Calculated properties

[r²SCAN+rVV10] rhombohedral LiCoO2 (10-14)/tetragonal BaTiO3 (110), lattice match 2: work of separation (WoS) = 1.13 J/m2, d_min (film–substrate) = 1.91 Å, interfacial dipole shift = 0.697 eV
[r²SCAN+rVV10] Fm-3m Pt(111) on Cmc21 Si2N2O(110), fit 4: d_min (film–substrate) = 2.05 Å, interfacial dipole shift = 0.0768 eV
[r²SCAN] dhcp Pr (P63/mmc): ρ_calc = 6.38 g/cm3 [experimental value: density = 6.769 g/cm³ (293 K)]
[r²SCAN] Mo4Bi2BaO16 (C2/c), T = 300 K: a-axis phonon thermal conductivity κph = 1.3 W m⁻¹ K⁻¹, κL,b = 1.2 W m⁻¹ K⁻¹, lattice thermal conductivity along the c axis = 0.88 W m⁻¹ K⁻¹
[r²SCAN+rVV10] 2L-Sb2SeS2 (remark: this method failed a lab check: work of separation): reversible work of separation per unit interface area = 0.284 J/m2
[PET-OMat-S (machine-learned potential)] In2Zn2CoPdTi2 (P-4m2): lowest zone-center optical phonon frequency (negative if imaginary) = 25.02 cm^-1
[r²SCAN] SrSiS3 (C2/m): energy above the convex hull = 41 meV/atom, cohesive energy = 4.53 eV atom⁻¹, ρ_calc = 2.98 g/cm3
[r²SCAN+rVV10] cubic VN (100)/tetragonal Bi2OS2 (001): d_min (film–substrate) = 2.62 Å